Calculated properties

At the r2SCAN level, the (110) surface of TiFe4Sn [F-43m] (ending in half a plane of Fe over TiFe2Sn) shows a specific surface energy of 1.9 J m⁻². At the r2SCAN level, BaRu2Xe5F22 [Fmmm] shows a n(F 2p) per atom summed over filled states of 5.5 and a DOS-weighted average of E − E_VBM over occupied F 2p states of -2.87 eV. At the r2SCAN level, TcC [Pm-3m] shows a crystal density of 7.98 g cm⁻³, a cohesion energy of 6.33 eV per atom and a density of states at the Fermi level of 0.587 per eV per atom. At the r²SCAN+rVV10 level, La8CSe4S3 [R-3m] shows an ε2 at 0.5 eV excluding the intraband (Drude) term of 57, an ε2 at 0.75 eV excluding the intraband (Drude) term of 36, an ε2 at 1 eV excluding the intraband (Drude) term of 15, an ε2 at 1.25 eV excluding the intraband (Drude) term of 6.2, an ε2 at 1.5 eV excluding the intraband (Drude) term of 3.5 and an ε2 at 2 eV excluding the intraband (Drude) term of 2.8. According to r2SCAN, Y2Rh2Ir3B4 [Fmmm] has an ε2 at 0.5 eV excluding the intraband (Drude) term of 19, an ε2 at 0.75 eV excluding the intraband (Drude) term of 18, an ε2 at 1 eV excluding the intraband (Drude) term of 24, an ε2 at 1.25 eV excluding the intraband (Drude) term of 29, an ε2 at 1.5 eV excluding the intraband (Drude) term of 24 and an ε2 at 2 eV excluding the intraband (Drude) term of 24. According to r²SCAN+rVV10, MoFe2GaN [P4/mmm] (remark: doubtful: it includes the strain energy of another functional's geometry) has a ΔHf of -0.2 eV per atom. At the r²SCAN+rVV10 level, Y8Ga3Te4S [R-3m] shows an ε2 at 0.5 eV excluding the intraband (Drude) term of 46, an ε2 at 0.75 eV excluding the intraband (Drude) term of 26, an ε2 at 1 eV excluding the intraband (Drude) term of 20, an ε2 at 1.25 eV excluding the intraband (Drude) term of 14, an ε2 at 1.5 eV excluding the intraband (Drude) term of 11 and an ε2 at 2 eV excluding the intraband (Drude) term of 8.4. According to r²SCAN+D3(BJ), ZrSn2S4Se2 [P3m1] has a lowest optical phonon frequency at Γ (imaginary shown as negative) of 21.17 1/cm. At the r²SCAN+rVV10 level, tetragonal WO3(001) with a monoclinic BiVO4(010) overlayer shows a work of separation per unit area of 0.70 J m⁻² and a minimum interfacial distance of 2.17 Å. At the r²SCAN+rVV10 level, CaSnN2 [I-42d] shows a volume per atom of 16 Å³ per atom. At the r2SCAN level, WRh2Pt [Amm2] shows a N(EF) with SOC of 0.68 per eV per atom and an atomization energy per atom with SOC of 6.07 eV per atom. According to r2SCAN, Ca2GaRhO5 [Cmc2_1] has a ⟨q_Bader⟩(Ca) of 1.58 e, a ⟨q_Bader⟩(Ga) of 1.91 e, a ⟨q_Bader⟩(Rh) of 1.26 e and a ⟨q_Bader⟩(O) of -1.26 e. According to r2SCAN, LaCu2Si [R-3m] has a wavelength of the dip in reflectivity of 400 nm and a reflectivity at the dip of 37 %. According to r2SCAN, La5Ti2O12 [C2/m] has a resistivity–mean free path product along the worst axis of 178 ×10⁻¹⁶ Ω m² and a current spin polarisation P of -98 %. At the HSE06 level, P_{O} in a-InGaZnO4 (site average) (remark: this method failed its lab check; a learned potential made the glass) shows a defect U_eff, charge state 0 of -1.37 eV. According to r2SCAN, Cs3RbCu2As2 [Pm] has a volume per atom of 34 Å³ per atom. According to HSE06 with spin–orbit coupling, PdS2 [C2/m] has a S (undoped, highest-σ direction, 600 K) of -100 uV/K, a S (undoped, highest-σ direction, 900 K) of -95 uV/K, a thermopower S at 600 K (undoped, direction of second-highest electrical conductivity) of -496 uV/K, a thermopower S at 900 K (undoped, direction of second-highest electrical conductivity) of -383 uV/K, an intrinsic Seebeck coefficient along the least conductive principal axis at 600 K of 469 uV/K and an intrinsic Seebeck coefficient along the least conductive principal axis at 900 K of 380 uV/K. At the r2SCAN level, Ca2Pd3Ge4Si [P-4m2] shows a Pd–Ge nearest-neighbor distance of 2.46 Å, a Ge–Si nearest-neighbor distance of 2.57 Å and a Ca–Ge nearest-neighbor distance of 3.13 Å. According to r²SCAN+U and PBEsol+U, Sr3Cr2TiO9 [C2] has a frequency of the most intense IR-active phonon of 217 1/cm, a maximum IR mode intensity of 5812 km/mol, a total integrated IR intensity of 31319 km/mol and a highest LO frequency of the IR-active modes of 815 1/cm. According to r²SCAN+rVV10, a neutral Ge vacancy in Ge5As2Te8 [P-3m1] (site 2d at 1/3 2/3 0.74, Ge-rich) (remark: Another defect let the crystal relax to a form that is 7 meV per atom lower, so the crystal is unstable at 0 K, and these numbers are for the undistorted form) has an energy of formation with atoms fixed at their unrelaxed positions of 0.34 eV and a net moment change of 0.0 μB. According to r2SCAN, Ni3Sn [Fm-3m] has a n(Ni 3d) per atom summed over filled states of 9.0, a mean energy of the filled nickel 3d states measured from the Fermi level of -1.72 eV, a n(Sn 5s) per atom summed over filled states of 1.4, a mean energy of the filled tin 5s states measured from the Fermi level of -8.85 eV, a n(Sn 5p) per atom summed over filled states of 3.1 and a mean energy of the filled tin 5p states measured from the Fermi level of -4.42 eV. According to r2SCAN, CuAgZn2 [P4/mmm] has a lightness (L*) of 84, a CIELAB a* of 16, a colour coordinate b* of 12 and a CIELAB chroma of 20. At the r²SCAN+rVV10 level, Cs2ZnTiSe4 [Fddd] shows a Se-site Vzz of 12.3 ×10²¹ V/m² and an EFG asymmetry parameter η at the Se site of 0.17. According to r2SCAN, MgNbPd2 [P4/mmm] has a Nb quadrupolar coupling magnitude of 1.40 MHz, a highest pure quadrupole resonance frequency of niobium of 0.233 MHz, a Pd-site Vzz of 1.87 ×10²¹ V/m², an EFG asymmetry parameter η at the Pd site of 0.00, a Pd quadrupolar coupling magnitude of 29.8 MHz and a highest pure quadrupole resonance frequency of palladium of 8.95 MHz. At the r2SCAN level, Va_{Cl} (q = 0) (site 2 of 2) in Cs4HCl2Br [P2/m] (calculated in a cell of 32 atoms) shows a mean outward NN displacement Δr around the defect of 0.117 Å and a largest host-atom relaxation distance of 0.130 Å. At the r²SCAN+rVV10 level, PbVO3Cl [Pnma] (at 300 K) shows a κ_lat of 1.9 W/mK, a lattice thermal conductivity without isotope scattering of 2.0 W/mK, a phonon thermal conductivity for a grain size of 100 nm of 1.8 W/mK, a lattice thermal diffusivity αL of 0.91 mm²/s, a constant-volume volumetric heat capacity ρc_v of 2.13 MJ/(m³ K) and a heat-capacity-weighted relative anharmonic linewidth (% of phonon frequency) of 4.4. At the r²SCAN with spin–orbit coupling level, conduction-band electrons in ZrTiO4 [P2/c] shows a Seebeck coefficient (1e+18 cm⁻³ doping, 600 K) of -781 uV/K, a Seebeck coefficient (1e+19 cm⁻³ doping, 600 K) of -583 uV/K, a Seebeck coefficient (1e+20 cm⁻³ doping, 600 K) of -385 uV/K and a Seebeck coefficient (1e+21 cm⁻³ doping, 600 K) of -197 uV/K. According to r²SCAN+U, ZnIn2VO6 [P1] (at 300 K) has a force from third-order IFCs as % of that from second-order IFCs at classical thermal displacements of 16, a percent 4-phonon contribution to τ⁻¹ of heat-carrying phonons of 8 and a tunnelling contribution as a percentage of thermal conductivity of 6. At the r²SCAN+rVV10 level, LiNO2·H2O [P2_1/c] shows a H–O nearest-neighbor distance of 0.99 Å, a N–O nearest-neighbor distance of 1.25 Å and a Li–O nearest-neighbor distance of 1.97 Å. According to r2SCAN, Ta2NbMn3 [P4/mmm] has a calculated band gap of 0.0 eV. According to r2SCAN, Ca4PdGa3 [Pmm2] has an ε2 at 0.5 eV excluding the intraband (Drude) term of 45, an ε2 at 0.75 eV excluding the intraband (Drude) term of 41, an ε2 at 1 eV excluding the intraband (Drude) term of 33, an ε2 at 1.25 eV excluding the intraband (Drude) term of 21, an ε2 at 1.5 eV excluding the intraband (Drude) term of 15 and an ε2 at 2 eV excluding the intraband (Drude) term of 14. According to r2SCAN, ScRh2Ni [P4/mmm] (in the unit cell of ScRh2Pt) has a magnetic moment of 0.3 μ_B/atom.